First-principles data

formula; symmetry; case; theory; remark; 600 K Seebeck coefficient when doped to 1e+18 carriers per cubic centimeter [uV/K]; 600 K Seebeck coefficient when doped to 1e+19 carriers per cubic centimeter [uV/K]; 600 K Seebeck coefficient when doped to 1e+20 carriers per cubic centimeter [uV/K]; 600 K Seebeck coefficient when doped to 1e+21 carriers per cubic centimeter [uV/K]
Li2UMo2O10; P-1; holes; HSE06 with spin–orbit coupling; The holes are so heavy that they may hop rather than move in bands, which the calculation assumes; 798; 599; 400; 194
CaTeO4; #60; electrons in the conduction band; HSE06 with spin–orbit coupling; -; -510; -314; -138; -36